First-principles data

* NaAgF4 (space group C2/m): r²SCAN unit cell volume 162.0 Å³, number of atoms in the cell 12
* orthorhombic Ta2O5 (space group No. 25): SevenNet-0 (machine-learned potential) (remark: doubtful) unit cell volume (14 atoms) 178.6 Å³
* tetragonal Ba4GeP (space group No. 123): GGA-PBEsol cell volume V (Z = 1) 229.1 Å³
* lonsdaleite (C): AIREBO (force field) unit cell volume (4 atoms) 22.50 Å³, volume per atom 5.625 Å³
* tetragonal IrHfSb (space group No. 129): PET-OMat-S (machine-learned potential) volume of the conventional unit cell (6 atoms) 134.3 Å³
* tetragonal Sn3ZnTe4 (space group No. 123): GGA-PBEsol volume of the conventional unit cell (8 atoms) 232.5 Å³
* cubic ordered Cs1.75Na1.25Se (space group No. 216): GGA-PBE volume of the conventional unit cell (64 atoms) 4042 Å³, volume per atom 63.15 Å³
* 3R-MoSSe: r2SCAN+D3(BJ) (remark: doubtful) unit cell volume (hexagonal axes, 9 atoms) 171.8 Å³